Calculations on monoclinic Ba8RhIr2 (C2/m, #12) with r²SCAN+rVV10 yield an energy above the ground-state hull of 71 meV/atom, an atomisation energy per atom of 3.66 eV atom⁻¹, an electronic DOS g(EF) of 0.68 per eV per atom, a γ_band of 17.7 mJ/(mol K²), a ρ_calc of 5.30 g/cm3 and a formation energy with SOC of -0.110 eV atom⁻¹.

With r²SCAN+rVV10, we obtain for trigonal Ba3Au2Zn2As4 (P-3m1, #164) an energy above the ground-state hull of 43 meV/atom, an atomisation energy per atom of 3.65 eV atom⁻¹, an electronic DOS g(EF) of 0.04 per eV per atom, a γ_band of 1.0 mJ/(mol K²), a ρ_calc of 7.22 g/cm3 and a formation energy with SOC of -0.935 eV atom⁻¹.

With r2SCAN, we obtain for monoclinic TiCuZn11 (C2/m, #12) an energy above the ground-state hull of 22 meV/atom, an atomisation energy per atom of 2.00 eV atom⁻¹, an electronic DOS g(EF) of 0.23 per eV per atom, a γ_band of 7.2 mJ/(mol K²) and a ρ_calc of 7.52 g/cm3.

Calculations on hexagonal Zr9Mo4Rh (P6_3/mmc, #194) with r2SCAN yield an energy above the ground-state hull of 6 meV/atom, an atomisation energy per atom of 5.83 eV atom⁻¹, an electronic DOS g(EF) of 0.89 per eV per atom, a γ_band of 29.4 mJ/(mol K²) and a ρ_calc of 7.56 g/cm3.